DFT results

At the GFN1-xTB (tight binding) level, Nb₇Au (P4/mmm, #123) shows a lowest optical-branch frequency at the BZ center (negative for an imaginary mode) of 49.44 cm^-1.
At the LDA+U level, GdIr₂Si₂ (I4/mmm, #139) (biaxial ε∥ = +2%, (001) plane) shows a density of states within about 0.4 eV of the Fermi energy of 0.365 states/eV per atom and a maximum spin magnetic moment on a single atom of 6.929 Bohr magnetons.
At the r²SCAN+rVV10 level, C10H16Cl3N5Os (C2/c) shows a formation energy from the elements of -0.17 eV/atom.
At the PET-OMat-S (machine-learned potential) level, MoCoSi (F-43m) shows a bulk modulus of 177 GPa.
According to HSE06 hybrid DFT, ordered Rb₁.₅K₀.₅O (C2/m, #12) has a calculated direct band gap of 3.02 eV and a calculated band-gap energy (incl. SOC) of 2.86 eV.
According to r2SCAN meta-GGA, Sr8RuIr3O16 (I-4) has an occupation n_4d per Ru atom of 5.8, a centroid of the occupied Ru 4d PDOS (EF = 0) of -4.61 eV, an occupation n_5d per Ir atom of 6.8, a centroid of the occupied Ir 5d PDOS (EF = 0) of -3.62 eV, an occupation n_2p per O atom of 5.1 and a centroid of the occupied O 2p PDOS (EF = 0) of -3.95 eV.
According to DFT (PBEsol), Hf5P4 (I4/m) has a density of states within about 0.2 eV of the Fermi energy of 0.518 states/eV per atom.
According to r²SCAN + spin-orbit coupling, n-type carriers in sulvanite-type Cu₃TaS₄ has a Seebeck coefficient α for a doping density of 1e+18/cm³ at 900 K of -756 μV K⁻¹, a Seebeck coefficient α for a doping density of 1e+19/cm³ at 900 K of -558 μV K⁻¹, a Seebeck coefficient α for a doping density of 1e+20/cm³ at 900 K of -360 μV K⁻¹ and a Seebeck coefficient α for a doping density of 1e+21/cm³ at 900 K of -164 μV K⁻¹.
According to r2SCAN meta-GGA, Mg₄GaSn₂ (P1, #1) has a Fermi-level DOS including spin-orbit effects of 0.30 per eV per atom.
According to r²SCAN + spin-orbit coupling, MnCo₂ZnN (P4/mmm, #123) has a total spin magnetisation (μ₀M_spin) of 1.24 T.
At the r²SCAN+rVV10 level, HgCdTe2 (P3m1) shows a F_vib(50 K) of 14 meV atom⁻¹, a F_vib(100 K) of 4 meV atom⁻¹, a F_vib(200 K) of -32 meV atom⁻¹, a F_vib(298 K) of -79 meV atom⁻¹, a F_vib(600 K) of -269 meV atom⁻¹ and a F_vib(1000 K) of -581 meV atom⁻¹.
According to r2SCAN meta-GGA, a chemically disordered alloy of Cr₁.₅V₁.₅Ge (Pm3̄n, #223) has a V/N of 12.7 Å^3/atom.